Computed values

Task: estimate the GAM result for Ba2AgNiSb2 (P-6m2).
Answer: electronic DOS in a window of about ±0.2 eV centered on the Fermi energy 0.679 states/eV per atom, spin polarization ratio near the Fermi energy -38.12 % and largest atomic spin magnetic moment 0.247 Bohr magnetons

Task: estimate the HISS result for CrSn3 (I4/mmm).
Answer: electronic DOS in a window of about ±0.2 eV centered on the Fermi energy 0.379 states/eV per atom, spin polarization ratio near the Fermi energy -4.75 % and largest atomic spin magnetic moment 4.540 Bohr magnetons

Q: What does r2SCAN give for NbCu2Al (P4/mmm)?
A: The electronic DOS in a window of about ±0.2 eV centered on the Fermi energy is 0.582 states/eV per atom and the Fermi velocity averaged over the Fermi surface is 5.162 10⁵ m/s.

Q: What does mBEEF give for Hf4Nb4AlIn (Cmmm)?
A: The electronic DOS in a window of about ±0.2 eV centered on the Fermi energy is 0.910 states/eV per atom.

Q: What does optB86b-vdW give for Nb4Au (I4/m)?
A: The electronic DOS in a window of about ±0.2 eV centered on the Fermi energy is 0.979 states/eV per atom.

Task: estimate the HSE06 result for SrMg3La2 (110) (P4/mmm) (5.6 Å thick film) (remark: doubtful).
Answer: electronic DOS in a window of about ±0.2 eV centered on the Fermi energy 0.495 states/eV per atom

Task: estimate the PBEsol result for Ta5Nb4Pt (P4/mmm).
Answer: electronic DOS in a window of about ±0.2 eV centered on the Fermi energy 1.064 states/eV per atom

Q: What does v2-sregTM give for a (010) film of La3In2 (~7 Å thick, outermost In replaced by Al)?
A: The electronic DOS in a window of about ±0.2 eV centered on the Fermi energy is 1.188 states/eV per atom.

Task: estimate the PBEsol result for Ta2CrIr (P4/mmm) (at 4 GPa).
Answer: electronic DOS in a window of about ±0.2 eV centered on the Fermi energy 0.665 states/eV per atom and Fermi velocity averaged over the Fermi surface 3.944 10⁵ m/s

Q: What does OFR2 give for HfNbCAl (P6_3mc)?
A: The electronic DOS in a window of about ±0.2 eV centered on the Fermi energy is 0.304 states/eV per atom.

Task: estimate the r2SCAN-L result for SnAsTe3 (P21/m).
Answer: electronic DOS in a window of about ±0.2 eV centered on the Fermi energy 0.436 states/eV per atom

Task: estimate the r2SCAN result for PtAu2In (I-4m2).
Answer: electronic DOS in a window of about ±0.2 eV centered on the Fermi energy 0.312 states/eV per atom, Fermi velocity averaged over the Fermi surface 9.529 10⁵ m/s, unscreened plasma energy averaged over polarisation directions 6.886 eV, in-plane Drude plasma frequency 6.060 eV, ωp ∥ c 8.295 eV and orientation-averaged ρλ product 11.25 10⁻¹⁶ Ω m²

Task: estimate the r2SCAN result for LaPdZn2Si (Imm2).
Answer: electronic DOS in a window of about ±0.2 eV centered on the Fermi energy 0.469 states/eV per atom

Q: What does PBEsol give for Ru3Co3Ni (I4mm)?
A: The electronic DOS in a window of about ±0.2 eV centered on the Fermi energy is 1.346 states/eV per atom, the spin polarization ratio near the Fermi energy is -18.44 % and the largest atomic spin magnetic moment is 1.188 Bohr magnetons.

Task: estimate the MS-PBEl result for Y2ScIrAl3Sn2 (Amm2) (constrained to the Y2ScIrGa3Sn2 lattice).
Answer: electronic DOS in a window of about ±0.2 eV centered on the Fermi energy 0.280 states/eV per atom

Task: estimate the PBEsol result for NbIrGe (P-6m2).
Answer: electronic DOS in a window of about ±0.2 eV centered on the Fermi energy 0.316 states/eV per atom, Fermi velocity averaged over the Fermi surface 4.352 10⁵ m/s, polycrystalline shear modulus in the Voigt-Reuss-Hill approximation 106.2 GPa, Hill Young's modulus EH 278.4 GPa, elastic stiffness c11 427.1 GPa and elastic stiffness c12 249.2 GPa

Task: estimate the vdW-DF-C09 result for RbIrSbO6 (P312) (strained +1.8% in shear between [11-20] and [0001]).
Answer: electronic DOS in a window of about ±0.2 eV centered on the Fermi energy 0.693 states/eV per atom, spin polarization ratio near the Fermi energy 34.19 % and largest atomic spin magnetic moment 0.661 Bohr magnetons

Task: estimate the r2SCAN+SOC result for HfTa2VC2 (Pm) (constrained to the TiTa2VC2 lattice).
Answer: electronic DOS in a window of about ±0.2 eV centered on the Fermi energy 0.338 states/eV per atom

Q: What does LDA+SOC give for ordered Ga0.5Al0.5As (R-3m)?
A: The electronic DOS in a window of about ±0.2 eV centered on the Fermi energy is 0.484 states/eV per atom and the Fermi velocity averaged over the Fermi surface is 7.415 10⁵ m/s.

Q: What does HSE06 give for RhPtNiAl3 (P3m1) ((0001) in-plane biaxial strain of -4.5%)?
A: The electronic DOS in a window of about ±0.2 eV centered on the Fermi energy is 0.391 states/eV per atom.

Task: estimate the LDA result for Cs3AgTe (P6_3/m) (uniaxial strain ε = -1% along [0001]) (remark: doubtful).
Answer: electronic DOS in a window of about ±0.2 eV centered on the Fermi energy 0.348 states/eV per atom

Task: estimate the r2SCAN result for a (110) film of RhPt2Al3 (about 8 Å thick, with Cu for the outermost Al).
Answer: electronic DOS in a window of about ±0.2 eV centered on the Fermi energy 0.415 states/eV per atom

Task: estimate the r2SCAN result for RuZn3 (Pmmm).
Answer: electronic DOS in a window of about ±0.2 eV centered on the Fermi energy 0.652 states/eV per atom, Fermi velocity averaged over the Fermi surface 4.346 10⁵ m/s, unscreened plasma energy averaged over polarisation directions 5.860 eV and orientation-averaged ρλ product 8.682 10⁻¹⁶ Ω m²

Q: What does GAM give for Cu4AgGa (Cmmm) (constrained to the Au4AgGa lattice)?
A: The electronic DOS in a window of about ±0.2 eV centered on the Fermi energy is 0.360 states/eV per atom.